Simulation summary

DFT-r2SCAN predicts that Al18Ti2Mg3 (Fd-3m) has a first-neighbor distance r(Ti–Al) of 2.60 Å, a shortest Al–Al distance of 2.73 Å, a first-neighbor distance r(Mg–Al) of 3.13 Å and a shortest Mg–Mg distance of 3.17 Å.

r2SCAN+rVV10 gives C8H14CaN4O8S2 (P-1) a first-neighbor distance r(O–H) of 0.97 Å, a first-neighbor distance r(N–H) of 1.02 Å, a first-neighbor distance r(C–H) of 1.08 Å, a first-neighbor distance r(C–O) of 1.25 Å, a first-neighbor distance r(C–N) of 1.34 Å and a first-neighbor distance r(C–S) of 1.69 Å.